First-principles data

Ag₂SF (Imma) by r2SCAN -> interband ε2 (3 eV) 1.7, interband ε2 (5 eV) 5.2
HoNi₂P₂ (I4/mmm) by r2SCAN -> interband ε2 (0.5 eV) 14, interband ε2 (0.75 eV) 27, interband ε2 (1 eV) 30, interband ε2 (1.25 eV) 31, interband ε2 (1.5 eV) 19, interband ε2 (2 eV) 13
CaAu₃Ga₄ (P4/mmm) by r2SCAN -> interband ε2 (3 eV) 9.9, interband ε2 (5 eV) 4.6
ScCo2Si4 (Pnma) by r2SCAN -> interband ε2 (0.5 eV) 34, interband ε2 (0.75 eV) 24, interband ε2 (1 eV) 17, interband ε2 (1.25 eV) 14, interband ε2 (1.5 eV) 16, interband ε2 (2 eV) 20
ThMgZn4 (P6/mmm) by r2SCAN -> interband ε2 (0.5 eV) 66, interband ε2 (0.75 eV) 64, interband ε2 (1 eV) 43, interband ε2 (1.25 eV) 27, interband ε2 (1.5 eV) 29, interband ε2 (2 eV) 23
TlCuSn₂S₄ (Cmcm) by r2SCAN -> interband ε2 (0.5 eV) 28, interband ε2 (0.75 eV) 32, interband ε2 (1 eV) 23, interband ε2 (1.25 eV) 14, interband ε2 (1.5 eV) 8.8, interband ε2 (2 eV) 4.4
Mg4AuGa3 (P4/mmm) by r2SCAN -> interband ε2 (3 eV) 13, interband ε2 (5 eV) 2.5
TiNi₂ZnAl₄ (I4/mmm) by r2SCAN -> interband ε2 (0.5 eV) 39, interband ε2 (0.75 eV) 39, interband ε2 (1 eV) 25, interband ε2 (1.25 eV) 24, interband ε2 (1.5 eV) 22, interband ε2 (2 eV) 18
Sc₂RhIn (P4/mmm) by r2SCAN -> interband ε2 (3 eV) 9.9, interband ε2 (5 eV) 12
Y3HgCd3Ga2 (P-62m) by r2SCAN -> interband ε2 (3 eV) 12, interband ε2 (5 eV) 7.3
Fe₂PtCu (P4/mmm) by r2SCAN -> interband ε2 (0.5 eV) 35, interband ε2 (0.75 eV) 35, interband ε2 (1 eV) 53, interband ε2 (1.25 eV) 40, interband ε2 (1.5 eV) 29, interband ε2 (2 eV) 22
YCu₆Al₅ (Fddd) by r2SCAN -> interband ε2 (0.5 eV) 67, interband ε2 (0.75 eV) 50, interband ε2 (1 eV) 43, interband ε2 (1.25 eV) 40, interband ε2 (1.5 eV) 32, interband ε2 (2 eV) 25
ScNiRuZn (Pmmm) by r2SCAN -> interband ε2 (3 eV) 15, interband ε2 (5 eV) 9.5
Ca₂NiRh₃Sb₄ (P4̄m2) by r2SCAN -> interband ε2 (0.5 eV) 58, interband ε2 (0.75 eV) 40, interband ε2 (1 eV) 33, interband ε2 (1.25 eV) 22, interband ε2 (1.5 eV) 13, interband ε2 (2 eV) 9.1
Mg5Ir2AgIn2 (P4/mbm) by r2SCAN -> interband ε2 (0.5 eV) 75, interband ε2 (0.75 eV) 47, interband ε2 (1 eV) 47, interband ε2 (1.25 eV) 39, interband ε2 (1.5 eV) 26, interband ε2 (2 eV) 18
Th₆AsSe₂S₃ (C2/m) by r2SCAN -> interband ε2 (0.5 eV) 54, interband ε2 (0.75 eV) 51, interband ε2 (1 eV) 38, interband ε2 (1.25 eV) 22, interband ε2 (1.5 eV) 11, interband ε2 (2 eV) 5.1
YSc2Rh9 (R-3m) by r2SCAN -> interband ε2 (3 eV) 17, interband ε2 (5 eV) 8.3
Ni₈Si₂P (C2/m) by r2SCAN -> interband ε2 (0.5 eV) 47, interband ε2 (0.75 eV) 39, interband ε2 (1 eV) 35, interband ε2 (1.25 eV) 35, interband ε2 (1.5 eV) 26, interband ε2 (2 eV) 18
LaNi₄Zn (Cmmm) by r2SCAN -> interband ε2 (0.5 eV) 54, interband ε2 (0.75 eV) 54, interband ε2 (1 eV) 44, interband ε2 (1.25 eV) 37, interband ε2 (1.5 eV) 32, interband ε2 (2 eV) 22
Y7Ir2S2 (Imm2) by r2SCAN -> interband ε2 (3 eV) 9.3, interband ε2 (5 eV) 7.5
Sr₂Pd₃Zn₅ (Ibam) by r2SCAN -> interband ε2 (3 eV) 6.0, interband ε2 (5 eV) 3.4
Ba₂Pd₃Cu (R3̄m) by r2SCAN -> interband ε2 (3 eV) 14, interband ε2 (5 eV) 6.5
CuAuSn (I4/mmm) by r2SCAN -> interband ε2 (3 eV) 9.1, interband ε2 (5 eV) 4.4
FeCoGa₂ (I4/mmm) by r2SCAN -> interband ε2 (3 eV) 12, interband ε2 (5 eV) 11